We ran DFT-r2SCAN on ThPdAl [No. 189] and found that its volume of the conventional unit cell (Z = 3) is 192.4 Å³. We ran DFT-PBEsol on Sc₃Co₆AlIn₂ [No. 12] and found that its conventional cell volume is 331.8 Å³ and its number of atoms in the cell is 24.